Calculated properties

| compound | symmetry | theory | ρλ along the worst axis [×10⁻¹⁶ Ω m²] |
|---|---|---|---|
| Au2Pd3Zn | Cmmm | r²SCAN | 14.1 |